DFT results

* tetragonal Y-Nb-Al compound YNbAl (P4/nmm): DFT-r2SCAN mean Bader charge (Y) 1.51 e, mean Bader charge (Nb) -0.11 e, mean Bader charge (Al) -1.40 e
* CuZn(110) on TiC(001) (rock salt structure): r2SCAN+rVV10 work of separation 2.05 J/m², work of adhesion (at most twice the metal's surface energy) 2.05 J/m², contact angle 74.2 degrees, spacing 2.17 Å
* tetragonal Hf-Fe-Ru compound Hf2FeRu (P4/mmm): DFT-r2SCAN Neel temperature 335 K, mean field temperature 416 K, Curie Weiss temperature 47 K, magnon bandwidth 277 meV, fastest magnon speed 69 km/s, slowest magnon speed 49 km/s
* rhombohedral bismuth magnesium titanium oxide (Bi2MgTiO6) (R3): r2SCANh static dielectric constant 39.5